- monoclinic Fe₃Li₄NbO₁₂ (P2, No. 3), substitutional Co impurity at the Fe site (site 2 of 3), 1/6 substitution: HSE (remark: not the ground state; doubtful) calculated largest spacing between adjacent energy levels near the Fermi level 0.961 eV